Cs3RbK2Bi2 [P3m1] was studied in GGA-PBEsol, where its conventional cell volume equals 403.1 Å³ and its number of atoms in the cell equals 8.

Within r2SCAN+rVV10, Y₂CoSe₂F₄ [R3m] is found to have a conventional cell volume (hexagonal axes, Z = 3) of 430.6 Å³ and a volume per atom of 15.95 Å³.

B1 TaC was studied in MS2, where its unit cell volume (Z = 4) equals 87.96 Å³.

Within r²SCAN, Ge₂Ir₄O₃ [P1̄] is found to have a unit cell volume of 263.9 Å³ and a number of formula units Z of 2.

Within PET-OMat-S (machine-learned potential), Zr₂TaMoC₄ [C2/m] is found to have a volume of the conventional unit cell of 188.8 Å³, a number of formula units Z of 2 and a volume per atom of 11.80 Å³.

Within PBE+D3(BJ), TiSnSe₄ [P2/m] is found to have a unit cell volume of 139.6 Å³ and a number of atoms in the cell of 6.

InSbSe [Cm] was studied in HSE06+D3, where its unit cell volume equals 409.7 Å³ and its number of formula units Z equals 4.

W₅AlN₆ [P3m1] was studied in AM05, where its unit-cell volume (12 atoms) equals 136.0 Å³.

Ba3WO6 [C2/c] was studied in r2SCAN+U, where its unit-cell volume (80 atoms) equals 1306 Å³.

Sr₂MgIn₃ [Cm] was studied in HSE, where its cell volume V (12 atoms) equals 363.6 Å³.

Within MACE-MPA-0 (machine-learned potential), ordered AlP₀.₅Sb₀.₅ [R3m] is found to have a conventional cell volume (hexagonal axes, 12 atoms) of 296.6 Å³.

Within r2SCAN+rVV10, Mg(OH)₂·H₂O [Pc] is found to have a unit-cell volume (16 atoms) of 119.5 Å³ and a volume per atom of 7.470 Å³.